DFT results

Hf2Si (I4/mcm) | mBEEF | unit cell volume (12 atoms) 216.7 Å³ | volume per atom 18.06 Å³
TiTaVSi6 (P2) | DFT (PBEsol) | cell volume 122.6 Å³ | number of formula units Z 1 | volume per atom 13.62 Å³
Sn2BiAsSe2S3 (Cm) | SG4 | unit cell volume 448.3 Å³ | number of formula units Z 2
LiAg5Ge2 (Pm) | PET-MAD-S 1.6 (machine-learned potential) | volume of the conventional unit cell (Z = 1) 134.9 Å³
BaZn2V2O8 (P-3) | DFT (r2SCAN) | unit cell volume 217.6 Å³ | number of formula units Z 1
GaAl3N3P (Pm) | DFT (PBEsol) | volume of the conventional unit cell (8 atoms) 101.8 Å³
Zn4ScAlO7 (P63/mmc) | DFT (PBEsol) | unit cell volume (Z = 2) 293.6 Å³
Ba2LaNbO6 (C2/m) | AM05 | volume of the conventional unit cell 319.7 Å³ | number of formula units Z 2 | volume per atom 15.98 Å³
simple cubic Bi | DFT (PBEsol) | unit-cell volume 33.48 Å³ | number of atoms in the cell 1
CdCrRh4Ga2 (P4/mmm) | DFT (PBEsol) | unit cell volume 111.8 Å³ | number of formula units Z 1
Na2B14P2O5N14H2 (P-1) | r2SCAN+rVV10 | volume of the conventional unit cell 804.2 Å³ | number of atoms in the cell 78
CoPt2 (P-3m1) | DFT (r2SCAN) | cell volume (Z = 1) 42.48 Å³
CdPb2SeTe2 (I-4m2) | hybrid DFT (HSE06) | cell volume (12 atoms) 492.9 Å³
Lu2HO2F (P42mc) | r2SCAN+rVV10 | unit cell volume 141.4 Å³ | number of atoms in the cell 12
B2 ScAg (Pm-3m) | DFT (PBE) | unit cell volume 40.62 Å³ | number of atoms in the cell 2
AlAg (R-3m) | DFT (PBEsol) | unit cell volume (hexagonal axes) 97.46 Å³ | number of atoms in the cell 6 | volume per atom 16.24 Å³
Y2Nb4Ga3C3 (C2/c) | DFT (r2SCAN) | conventional cell volume (48 atoms) 762.7 Å³
epsilon-InSe (P-6m2) | r2SCAN+D3(BJ)-ATM | unit-cell volume 238.0 Å³ | number of formula units Z 4
SiO2 (R32) | DFT (r2SCAN) | cell volume V (hexagonal axes, Z = 9) 427.7 Å³ | volume per atom 15.84 Å³
Sn3N4 (P31c) | MACE-MPA-0 (machine-learned potential) | cell volume (28 atoms) 483.8 Å³
KRbLi2ZrTe4 (P2) | DFT-LDA | cell volume V (9 atoms) 288.4 Å³
Sc3TiAu4 (P4/mmm) | MACE-MPA-0 (machine-learned potential) | unit cell volume 153.2 Å³ | number of atoms in the cell 8
La4CoTe2 (I4/mmm) | r2SCAN+rVV10 | conventional cell volume 423.8 Å³ | number of formula units Z 2
Tl2Hg3S4 (P3m1) | r2SCAN+rVV10 | conventional cell volume 240.7 Å³ | number of formula units Z 1